Calculated properties

- KBa3US6 in R-3c, No. 167: r2SCAN+rVV10 field gradient Vzz (K) -2.86 ×10²¹ V/m², field gradient's asymmetry (K) 0.00, quadrupole coupling size (K) 4.16 MHz, highest NQR line (K) 2.08 MHz, field gradient Vzz (Ba) -7.77 ×10²¹ V/m², field gradient's asymmetry (Ba) 0.15
- Y6AgGa5 in Cmmm, No. 65: r²SCAN field gradient Vzz (Ag) 0.67 ×10²¹ V/m², field gradient's asymmetry (Ag) 0.18
- Ba4CoI2O12 in R-3m, No. 166: r²SCAN field gradient Vzz (Co) 6.85 ×10²¹ V/m², field gradient's asymmetry (Co) 0.02, quadrupole coupling size (Co) 69.6 MHz, highest NQR line (Co) 14.9 MHz, field gradient Vzz (I) 1.24 ×10²¹ V/m², field gradient's asymmetry (I) 0.18
- Ni3ZrS3 in R-3, No. 148: r²SCAN field gradient Vzz (Ni) 3.95 ×10²¹ V/m², field gradient's asymmetry (Ni) 0.08, quadrupole coupling size (Ni) 15.5 MHz, highest NQR line (Ni) 7.75 MHz, field gradient Vzz (Zr) 0.59 ×10²¹ V/m², field gradient's asymmetry (Zr) 0.00
- AgZnSn in I4/mmm, No. 139: r²SCAN field gradient Vzz (Sn) 4.37 ×10²¹ V/m², field gradient's asymmetry (Sn) 0.00
- BaS3O9 in P21: r²SCAN field gradient Vzz (Ba) -4.82 ×10²¹ V/m², field gradient's asymmetry (Ba) 0.98, quadrupole coupling size (Ba) 27.5 MHz, highest NQR line (Ba) 15.8 MHz
- ordered Cs1.5Na0.5ThS3 in C2/m, No. 12: r2SCAN+rVV10 field gradient Vzz (Na) 0.38 ×10²¹ V/m², field gradient's asymmetry (Na) 0.51, quadrupole coupling size (Na) 0.965 MHz, highest NQR line (Na) 0.503 MHz, field gradient Vzz (Th) 11.0 ×10²¹ V/m², field gradient's asymmetry (Th) 0.10
- Rh2PtSn4 in R-3m, No. 166: r²SCAN field gradient Vzz (Rh) -7.92 ×10²¹ V/m², field gradient's asymmetry (Rh) 0.00
- ZrAu4Zn3 in R-3m, No. 166: r²SCAN field gradient Vzz (Zr) -1.61 ×10²¹ V/m², field gradient's asymmetry (Zr) 0.00, quadrupole coupling size (Zr) 6.87 MHz, highest NQR line (Zr) 2.06 MHz
- EuSiTeO6 in P312: r²SCAN field gradient Vzz (Te) 3.44 ×10²¹ V/m², field gradient's asymmetry (Te) 0.00, field gradient Vzz (O) 9.68 ×10²¹ V/m², field gradient's asymmetry (O) 0.72, quadrupole coupling size (O) 5.99 MHz, highest NQR line (O) 1.66 MHz
- La5Sb3Br in P63/mcm, No. 193: r2SCAN+rVV10 field gradient Vzz (Sb) 5.46 ×10²¹ V/m², field gradient's asymmetry (Sb) 0.17, quadrupole coupling size (Sb) 71.7 MHz, highest NQR line (Sb) 21.4 MHz, field gradient Vzz (Br) -5.38 ×10²¹ V/m², field gradient's asymmetry (Br) 0.00
- La2Rh4SnSb3 in P-4m2, No. 115: r²SCAN field gradient Vzz (La) 2.84 ×10²¹ V/m², field gradient's asymmetry (La) 0.86, quadrupole coupling size (La) 14.2 MHz, highest NQR line (La) 2.79 MHz, field gradient Vzz (Sn) -13.4 ×10²¹ V/m², field gradient's asymmetry (Sn) 0.00